NbW₂ in Fmmm
functional: PBEsol
unit cell volume: 194.4 Å³
number of atoms in the cell: 12

MgSnSi2O6 in C2/c
functional: MACE-MPA-0 (machine-learned potential)
volume of the unit cell (Z = 4): 484.5 Å³

Pb₃Ge₃S₂Se₄ in P-3m1
functional: OFR2
conventional cell volume: 288.6 Å³
number of atoms in the cell: 12

ScCrIrO₆ in P-31c
functional: r2SCAN
cell volume V: 196.2 Å³
number of formula units Z: 2
volume per atom: 10.90 Å³

Li₂CdSnS₄ in P2₁
functional: r2SCAN+rVV10
unit cell volume: 371.8 Å³
number of formula units Z: 2

PbBi₂ZrO₆ in Pmm2
functional: SevenNet-0 (machine-learned potential)
unit cell volume (10 atoms): 181.0 Å³

Zn₂MoO₄(SeO₃) in P2₁
functional: optB86b-vdW
unit cell volume (22 atoms): 306.9 Å³
volume per atom: 13.95 Å³

NaCaTaS₄ in Pnma
functional: r2SCAN+rVV10
unit cell volume: 733.3 Å³
number of formula units Z: 4

Pb in Im-3m
functional: PBE
unit cell volume: 63.53 Å³
number of atoms in the cell: 2

NaNb2CN2 in P63/mmc
functional: r2SCAN
cell volume V: 141.1 Å³
number of formula units Z: 2
volume per atom: 11.76 Å³

LiGeTe2 in P-1
functional: r2SCAN
volume of the conventional unit cell: 703.7 Å³
number of atoms in the cell: 24

ScMoRe in Imma
functional: r2SCAN
cell volume V: 211.3 Å³
number of atoms in the cell: 12

ZnFe₂O₄ in R-3
functional: r2SCAN+U
unit cell volume (hexagonal axes, Z = 18): 1715 Å³

Ruddlesden-Popper Sr2HfO4 in I4/mmm
functional: PBEsol
volume of the conventional unit cell (14 atoms): 209.8 Å³
volume per atom: 14.99 Å³

rhombohedral ScCuO₂
functional: HSE06
unit cell volume (hexagonal axes): 153.4 Å³
number of formula units Z: 3

YCu₅Al₇ in Imm2
functional: r2SCAN
cell volume V (Z = 2): 379.9 Å³